At the DFT-r2SCAN level, cubic CrNi2Al in Fm-3m shows a formation energy of -0.33 eV/atom.

According to rev-vdW-DF2, WSSe in P-3m1 (-1.6% biaxial strain in the (0001) plane) has a volume of 18.8 A^3/atom.